Computed values

According to r²SCAN, orthorhombic Mo5W3 in Imm2, No. 44 has a cell volume V of 251.9 Å³, a number of formula units Z of 2 and a volume per atom of 15.74 Å³.
At the r²SCAN level, trigonal Ag2Co2In3Sb3 in P3m1, No. 156 shows a volume of the conventional unit cell (10 atoms) of 212.8 Å³.
At the r2SCAN+rVV10 level, triclinic F48RhSb7Te16 in P1, No. 1 shows a cell volume of 1287 Å³, a number of atoms in the cell of 72 and a volume per atom of 17.87 Å³.
At the PET-OMat-S (machine-learned potential) level, Hg2SnGeP4 in I-4 shows a unit cell volume of 396.4 Å³, a number of formula units Z of 2 and a volume per atom of 24.77 Å³.
According to r²SCAN, orthorhombic C6Ca in Cmcm, No. 63 has a unit cell volume of 320.3 Å³ and a number of atoms in the cell of 28.
At the GGA-PBEsol level, orthorhombic Ca2Cd5Mg4 in Ibam, No. 72 shows a unit cell volume of 1034 Å³, a number of formula units Z of 4 and a volume per atom of 23.51 Å³.
At the GGA-PBEsol level, tetragonal Al6RhTi5 in P4/mmm, No. 123 shows a cell volume of 184.9 Å³, a number of atoms in the cell of 12 and a volume per atom of 15.41 Å³.
According to GGA-PBEsol, cubic Ag3Pt5Sn4Zr4 in P-43m, No. 215 has a volume of the unit cell (Z = 1) of 292.9 Å³ and a volume per atom of 18.31 Å³.
According to PET-MAD-S 1.6 (machine-learned potential), trigonal Mo2N4TiV in P3m1, No. 156 has a unit cell volume of 76.91 Å³ and a number of atoms in the cell of 8.
According to GGA-PBEsol, CSnTi2 MAX phase has a volume of the conventional unit cell (8 atoms) of 116.4 Å³.
According to r²SCAN, tetragonal GaMn2Zn in P4/mmm, No. 123 has a unit cell volume of 55.03 Å³ and a number of formula units Z of 1.
According to PET-MAD-S 1.6 (machine-learned potential), HfPo in P63/mmc has a volume of the unit cell of 101.0 Å³ and a number of formula units Z of 2.
At the HSE06 level, Cs2Pb2I3Br3 in Pmc21 shows a unit cell volume of 879.4 Å³ and a number of formula units Z of 2.
At the TM level, LiTiPtGa in P-43m shows a unit cell volume of 226.2 Å³, a number of formula units Z of 4 and a volume per atom of 14.14 Å³.
According to r²SCAN, hexagonal AuGdGe in P63mc, No. 186 has a unit-cell volume (Z = 2) of 128.4 Å³.
According to r²SCAN, monoclinic As2CuLi4Na in Cc, No. 9 has a unit cell volume (32 atoms) of 516.8 Å³.